Crystal & Space group & System & Functional & Remark & Result \\
\hline
Li3Ga & P63/mmc & - & r²SCAN, for the best-conducting or the mean polarisation & - & E$_{pl}$ of the lowest plasmon mode (best-conducting or average polarization) 11.37 eV \\
Na$_{5}$In$_{2}$S$_{2}$ & Cmcm & - & r²SCAN+rVV10, for the best-conducting or the mean polarisation & above a zero of ε1 at 1.22 eV that is too damped to count & E$_{pl}$ of the lowest plasmon mode (best-conducting or average polarization) 11.52 eV \\
BiNbS$_{2}$ & P-6m2 & - & r²SCAN, for the best-conducting or the mean polarisation & - & E$_{pl}$ of the lowest plasmon mode (best-conducting or average polarization) 19.88 eV \\
Mg$_{3}$Ag$_{12}$Cd$_{3}$Al$_{2}$ & R32 & wavelength: 633, thickness: 10 & PBEsol, for the best-conducting or the mean polarisation & - & E$_{pl}$ of the lowest plasmon mode (best-conducting or average polarization) 7.86 eV \\
LiMg$_{2}$Ga & Fm-3m & wavelength: 250, thickness: 10 & PBE, for the best-conducting or the mean polarisation & - & E$_{pl}$ of the lowest plasmon mode (best-conducting or average polarization) 11.60 eV \\
YNi$_{2}$P$_{2}$ & I4/mmm & - & r²SCAN, for the best-conducting or the mean polarisation & above a zero of ε1 at 0.63 eV that is too damped to count & E$_{pl}$ of the lowest plasmon mode (best-conducting or average polarization) 18.47 eV \\
CaInSn3Sb3 & Pm-3m & - & r²SCAN+rVV10, for the best-conducting or the mean polarisation & - & E$_{pl}$ of the lowest plasmon mode (best-conducting or average polarization) 14.33 eV \\
LiSrPo$_{3}$ & Cmcm & wavelength: 633, thickness: 10 & PBEsol, for the best-conducting or the mean polarisation & - & E$_{pl}$ of the lowest plasmon mode (best-conducting or average polarization) 2.36 eV \\
BaMg4Pt & Cmcm & - & r²SCAN+rVV10, for the best-conducting or the mean polarisation & - & E$_{pl}$ of the lowest plasmon mode (best-conducting or average polarization) 9.03 eV \\
Nb$_{4}$B$_{7}$ & P-6m2 & - & r²SCAN, for the best-conducting or the mean polarisation & - & E$_{pl}$ of the lowest plasmon mode (best-conducting or average polarization) 23.08 eV \\
TaW$_{2}$Te$_{6}$ & Cm & wavelength: 633, thickness: 10 & r²SCAN, for the best-conducting or the mean polarisation & - & E$_{pl}$ of the lowest plasmon mode (best-conducting or average polarization) 0.64 eV \\
PtZnSi & Pnma & - & r²SCAN, for the best-conducting or the mean polarisation & - & E$_{pl}$ of the lowest plasmon mode (best-conducting or average polarization) 17.63 eV \\
Li$_{8}$AlN & P3m1 & wavelength: 800, thickness: 10 & r²SCAN, for the best-conducting or the mean polarisation & - & E$_{pl}$ of the lowest plasmon mode (best-conducting or average polarization) 4.89 eV \\
double perovskite Ba$_{2}$YIrO$_{6}$ & - & - & r²SCAN, for the best-conducting or the mean polarisation & - & E$_{pl}$ of the lowest plasmon mode (best-conducting or average polarization) 0.98 eV \\
CaRh2Si2 & I4/mmm & - & r²SCAN+rVV10, for the best-conducting or the mean polarisation & - & E$_{pl}$ of the lowest plasmon mode (best-conducting or average polarization) 15.54 eV \\
Ca2CoGa4Ge2 & I4/mmm & - & r²SCAN, for the best-conducting or the mean polarisation & above a zero of ε1 at 0.64 eV that is too damped to count & E$_{pl}$ of the lowest plasmon mode (best-conducting or average polarization) 14.53 eV \\
Ca$_{2}$PtGe$_{3}$ & P6/mmm & - & r²SCAN, for the best-conducting or the mean polarisation & - & E$_{pl}$ of the lowest plasmon mode (best-conducting or average polarization) 1.33 eV \\
Li$_{3}$HgSe & P4/nmm & - & r²SCAN+rVV10, for the best-conducting or the mean polarisation & - & E$_{pl}$ of the lowest plasmon mode (best-conducting or average polarization) 13.22 eV \\
Pb$_{2}$NbMoS$_{4}$ & P-6m2 & - & r²SCAN, for the best-conducting or the mean polarisation & - & E$_{pl}$ of the lowest plasmon mode (best-conducting or average polarization) 18.95 eV \\
Li$_{2}$Hg$_{2}$Al & I4mm & wavelength: 350, thickness: 10 & PBEsol, for the best-conducting or the mean polarisation & - & E$_{pl}$ of the lowest plasmon mode (best-conducting or average polarization) 9.81 eV \\
bismuth dioxide & P4$_{2}$/mnm & - & r²SCAN, for the best-conducting or the mean polarisation & - & E$_{pl}$ of the lowest plasmon mode (best-conducting or average polarization) 1.54 eV \\
La$_{4}$Zn$_{3}$As$_{8}$ & P-42m & wavelength: 633, thickness: 10 & r²SCAN+rVV10, for the best-conducting or the mean polarisation & - & E$_{pl}$ of the lowest plasmon mode (best-conducting or average polarization) 14.83 eV \\
NaZr2CO2 & P-3m1 & wavelength: 633, thickness: 10 & r²SCAN, for the best-conducting or the mean polarisation & - & E$_{pl}$ of the lowest plasmon mode (best-conducting or average polarization) 1.90 eV; ħω at interband Im ε = 1 (best-conducting or mean polarization) 2.34 eV \\
FeSi-type AuBe & - & - & r²SCAN, for the best-conducting or the mean polarisation & above a zero of ε1 at 0.79 eV that is too damped to count & E$_{pl}$ of the lowest plasmon mode (best-conducting or average polarization) 15.60 eV \\